Simulation summary

* perovskite KMgF3 [Pm-3m]: r2SCANh (remark: the highest of several) LO phonon frequency at Γ 572 1/cm
* amorphous C at 3.079 g/cm³: r2SCAN+rVV10 (remark: a learned potential made the glass) specific heat capacity in the harmonic approximation at 500 K 1.21 J g⁻¹ K⁻¹, specific heat capacity in the harmonic approximation at 600 K 1.40 J g⁻¹ K⁻¹
* Na3Cr3USe8 [R-3m]: r2SCAN basal-plane hole effective mass 2.5 mₑ
* Ti2V3Ru [P6_3/mmc]: r2SCAN spectral position of the reflectivity minimum 490 nm, reflectance at the dip minimum 54 %
* BaTiP2S8 [P-3]: PBEsol computed electronic band gap 0.7 eV
* KCu2SiS2F3 [P-4]: HSE06 computed direct band gap 2.44 eV, ρ 2.56 g/cm³, ΔE vs. competing phases 82 meV atom⁻¹
* BiAuO2 [P2_1/m], absolute temperature 600 K: r2SCAN+rVV10 κph ∥ a 3.0 W m⁻¹ K⁻¹, lattice thermal conductivity along the b axis 2.7 W m⁻¹ K⁻¹, lattice thermal conductivity along the c axis 1.9 W m⁻¹ K⁻¹
* CaScAuSn [F-43m]: r2SCAN Sc 3d orbital occupancy per atom 1.8, DOS-weighted average of E − EF over occupied Sc 3d states -2.21 eV, Au 5d orbital occupancy per atom 9.7, DOS-weighted average of E − EF over occupied Au 5d states -4.87 eV, Sn 5s orbital occupancy per atom 1.6, DOS-weighted average of E − EF over occupied Sn 5s states -7.75 eV
* (120) V2P surface [Pnnm]: r2SCAN surface formation energy 2.4 J/m2
* GeSi5C2 [Amm2]: HSE06 V/N 15 A^3/atom
* Li2NiMn2O6 [Cmce]: r2SCAN+U unsigned quadrupole coupling constant (QCC) of Ni 13.7 MHz, highest Ni NQR frequency 6.88 MHz, Vzz(Mn) 2.45 ×10²¹ V/m², manganese electric field gradient (EFG) asymmetry parameter 0.38, unsigned quadrupole coupling constant (QCC) of Mn 19.5 MHz, highest Mn NQR frequency 5.71 MHz
* OsSbSe [P2_1/c]: HSE06 computed direct band gap 1.95 eV
* amorphous In31Zn27Sn23Si19 oxide: r2SCAN with HSE06's shift (remark: a learned potential made the glass) n (λ = 633 nm) 1.941
* perovskite YScO3: r2SCAN modulus of rigidity 89 GPa, Young's modulus 230 GPa
* 1T-TiSe2 [P-3m1], +1.5% shear deformation between [1-100] and [0001]: PBEsol+DMFT largest local d moment surviving at long times in the paramagnet 0.033 μ_B, largest instantaneous d-shell moment m_inst 1.470 μ_B, quasiparticle mass enhancement factor m*/mb 1.096
* ThAl4C4 [I4/m]: r2SCAN (remark: has imaginary modes) ε_inf 11.6, refraction index 3.41, birefringence Δn 0.189, below-gap reflectance 0.299, electronic polarisability 21.0 Å³ per formula unit, highest polar LO phonon frequency 783 1/cm